According to DFT-r2SCAN, Ta3Nb4Mn (space group P4/mmm) has a net magnetic moment of 0.00 μB/atom.
According to r2SCAN+rVV10, C16H20F12O4 (space group P-1) has an electron mass (at 7° from [011]) of 1.1 m_e, an electron mass (at 7° from a) of 2.4 m_e and an electron mass (at 6° from [01−1]) of 15 m_e.
At the DFT-r2SCAN level, Y2Ni4InGe3 (space group P-4m2) shows a reflectance (450 nm) of 39 %, a reflectance (550 nm) of 49 %, a reflectance (633 nm) of 53 % and a reflectance (650 nm) of 53 %.
At the DFT-r2SCAN level, PrNiP (space group P63/mmc) shows an absorption of a small sphere in water (400 to 700 nm) of 18 μm²/μm³ and an absorption of a small sphere in water (700 to 1350 nm) of 7.9 μm²/μm³.
According to DFT-r2SCAN, TiV4W5 (space group P4/mmm) has an interband ε2 (0.5 eV) of 71, an interband ε2 (0.75 eV) of 29, an interband ε2 (1 eV) of 19, an interband ε2 (1.25 eV) of 20, an interband ε2 (1.5 eV) of 21 and an interband ε2 (2 eV) of 24.
According to r2SCAN with HSE06 band edges, C replacing O in rhombohedral SmOF (remark: further charges may be stable) has a unpaired electrons (charge +4) of 0.00, a unpaired electrons (charge +2) of 2, a unpaired electrons (charge 0) of 2, a unpaired electrons (charge -1) of 1 and a unpaired electrons (charge -2) of 0.00.
At the DSH level, Pb2HgO2Cl2 (space group C2/m) (+2.4% biaxial strain in the (010) plane) shows a calculated smallest direct gap of 4.311 eV and a median energy of the optical transitions of 8.063 eV.
At the r2SCAN with HSE06 band edges level, a vacancy on the P sublattice in IrPS (space group P213) shows a transition level above valence band (+1/0) of 1.17 eV, a transition level below conduction band (+1/0) of 1.54 eV, a transition level above valence band (0/-1) of 1.57 eV, a transition level below conduction band (0/-1) of 1.14 eV, a transition level above valence band (-1/-2) of 2.13 eV and a transition level below conduction band (-1/-2) of 0.58 eV.
According to r2SCAN+rVV10 shifted to the HSE06 gap, Tl2Ag2GeTe4 (space group Fmm2) has a refractive index at 589 nm (along a) of 3.61, a refractive index at 589 nm (along b) of 3.72 and a refractive index at 589 nm (along c) of 4.38.
According to DFT-HSE06, CeHo3S6 (space group P21/m) (remark: 4f levels left out) has a calculated band gap of 1.77 eV.
According to r2SCAN+rVV10, C6H5O7PSSn2 (space group P-1) has an electron mass (at 6° from [1−10]) of 2.2 m_e and an electron mass (at 16° from [10−1]) of 2.9 m_e.
According to r2SCAN+rVV10, La4GaAsSe2 (space group P2/m) has a wavelength (dip in reflectance) of 390 nm and a reflectance (dip in reflectance) of 25 %.
At the DFT-r2SCAN level, ordered RhPdSb0.5As0.5 (space group P4mm) (+1% uniaxial strain parallel to [110]) shows a volume of 16.7 Å³/atom.
According to r2SCAN+rVV10, monolayer HfS2 stacked on monolayer WTe2 (remark: unreliable, as it has next to no gap) has a binding energy of 15.9 meV/Å², a spacing of 3.58 Å and an interface dipole of 0.194 eV.
According to PET-OMat-S+D3(BJ) (machine-learned potential), Mo2VReS8 (space group Imm2) (remark: without LO-TO splitting) has a highest zone-center phonon frequency of 464 cm-1.
At the DFT-r2SCAN level, SrCuGaP2 (space group P21/c) shows a volume of 19.2 Å³/atom.